DFT results

AuPd2V (P4/mmm, tetragonal), keeping the VPd2Cu lattice by PBEsol+DMFT → electronic specific heat coefficient Cel/T 9.816 mJ/(mol K²)
CuLaYZn (P4mm, tetragonal) by r2SCAN → energy above the ground-state hull 33 meV per atom, crystal binding energy relative to isolated atoms 3.61 eV atom⁻¹, N(EF) 0.74 per eV per atom, γ_bare 6.96 mJ/(mol K²), ρ 6.32 g/cm3